Calculated properties

Compound, Symmetry, Functional, Peak electromechanical coupling k² of the shear thickness mode [%], "Maximum effective transverse piezoelectric coefficient e31,f [C/m²]", "(e31,f²/ε)_max [GPa]"
Al5P3S3, Pmm2, r2SCAN, 2.4, 0.24, 0.82